Calculated properties

crystal & method & interface energy E_int [J/m^2] \\
\hline
Zr2Cu on H-terminated diamond(110) & DFT (r2SCAN) & 0.80 \\
V3B2 on AlGaN2(000-1) & DFT (r2SCAN) & 1.77 \\
α-FeSi2/AlGaN2(10-10) Schottky contact & DFT (r2SCAN) & 2.00 \\
YSi/AlN(0001) Schottky contact & DFT (r2SCAN) & 1.94 \\
YIn3 on InAlP2(001) & DFT (r2SCAN) & 0.09 \\
HfSn/Ge(001) Schottky contact & DFT (r2SCAN) & 0.32 \\
Ru2Si/Si(110) Schottky contact, with H segregated at the interface & DFT (r2SCAN) & -0.18 \\
PtSn/Ge(111) Schottky contact & DFT (r2SCAN) & 0.29 \\
MgRh/Si(111) Schottky contact & DFT (r2SCAN) & -0.85 \\
Ti2AlC/InP(001) Schottky contact & DFT (r2SCAN) & -0.318 \\
Rh/BeTe(001) Schottky contact & DFT (r2SCAN) & 0.35 \\
V/β-Ga2O3(001) Schottky contact & DFT (r2SCAN) & -1.80 \\
Cr3Ge/6H-SiC(000-1) Schottky contact & DFT (r2SCAN) & 2.42 \\
Sc3CoC4 on 6H-SiC(000-1) & DFT (r2SCAN) & 1.52 \\
Ho/AlP(110) Schottky contact & DFT (r2SCAN) & -1.18 \\
Ir/In2AsP(001) Schottky contact & DFT (r2SCAN) & 0.62 \\
VZn3/ZnO(0001) Schottky contact & DFT (r2SCAN) & 0.74 \\
ScZn/GaAs(110) Schottky contact & DFT (r2SCAN) & -0.70 \\
PdCu3 on 6H-SiC(0001) & DFT (r2SCAN) & 1.17 \\
PdBi2/AlP(001) Schottky contact & DFT (r2SCAN) & 0.89 \\
VIr3/diamond(110) Schottky contact & DFT (r2SCAN) & 3.71 \\
W5Si3/ZnO(10-10) Schottky contact & DFT (r2SCAN) & 1.26 \\
Pt3Pb/ZnO(10-10) Schottky contact & DFT (r2SCAN) & 0.87 \\
NiAl/α-Ga2O3(0001) Schottky contact & DFT (r2SCAN) & -1.04 \\